Calculated properties

Ca3Si3O8(OH)2 (P-1), holes | HSE06+SOC (remark: The holes are so heavy that they may hop rather than move in bands, which the calculation assumes) | Seebeck coefficient (1e+18 cm⁻³ doping, 300 K): 678 μV K⁻¹ | Seebeck coefficient (1e+19 cm⁻³ doping, 300 K): 480 μV K⁻¹ | Seebeck coefficient (1e+20 cm⁻³ doping, 300 K): 281 μV K⁻¹ | Seebeck coefficient (1e+21 cm⁻³ doping, 300 K): 82 μV K⁻¹